DFT results

LaCa3Sb3 [R-3, no. 148] was studied in r²SCAN+rVV10, where its shear modulus of elasticity equals 19 GPa and its modulus of elasticity in tension equals 49 GPa.

Within r2SCAN, CrPdO2 [R-3m, no. 166] is found to have an elongation of the Wulff shape of 1.37, an ECS flatness of 1, a Wulff-shape surface energy Σγ_hkl A_hkl/ΣA_hkl of 1.475 J m⁻², an E_form (5 nm NP) of -1.554 eV per atom and a degree of sphericity of the equilibrium crystal habit of 0.89.

Within HSE06, the Sm_Hg defect in stannite HgCu2SiTe4 [I-42m, no. 121] (remark: 4f levels left out) is found to have a (+/0) donor level above the valence band of 0.84 eV and a (+/0) donor level below the conduction band of 0.00 eV.

Within r2SCAN, monoclinic Li2SO4 is found to have an E above hull of 0.0 meV/atom, a cohesive energy per atom of 4.54 eV per atom and a mass density of 2.24 g/cm^3. Measurements on it find a density of 2.22 g/cm³ (given as specific gravity).

Within r²SCAN+rVV10, Na(110) on WB(110) (α-MoB structure) is found to have an ideal work of separation of 1.42 J m⁻², an adhesion energy Wad (capped at twice the metal's surface energy) of 0.53 J m⁻², a wetting angle of 0 ° and an equilibrium interfacial distance d0 of 2.21 Å.

Y5P4Sb [R-3m, no. 166] was studied in PET-OMAD-S (machine-learned potential), where its formation energy from the elements equals -1.58 eV per atom.

Within r2SCAN, V6ON5 [P-62m] is found to have a ρ(300 K) of 11.7 micro-ohm cm.

Within r2SCAN, Ir3Hf2Si [R-3m, no. 166] is found to have a reflectance at a wavelength of 450 nm of 49 %, a reflectance at a wavelength of 550 nm of 50 %, a reflectance at a wavelength of 633 nm of 54 % and a reflectance at a wavelength of 650 nm of 55 %.

Within r2SCAN, the dilute Sr_Ta defect in Ta4N5 [I4/m, no. 87] (remark: with a chemical potential of -1.7 eV for the replaced atom) is found to have a solution enthalpy referenced to the pure solute element of 1.52 eV.

Within r2SCAN, Al3ZnPd4Y2 [P-4m2, no. 115] is found to have an Al 3p orbital occupancy per atom of 2.3 and an EF-referenced center of mass of the occupied Al 3p partial DOS of -2.87 eV.

HgF2(100) on CaO(100), fit 2 was studied in r²SCAN+rVV10, where its ideal work of separation equals 1.43 J m⁻², its minimum interfacial distance equals 2.19 Å and its interfacial dipole shift equals 2.81 eV.

Within r²SCAN with HSE06 band edges, interstitial H in GaAl3N4 [Pmn21] is found to have a (+/-) transition level above the valence band of 3.14 eV and a (+/-) transition level below the conduction band of 1.83 eV.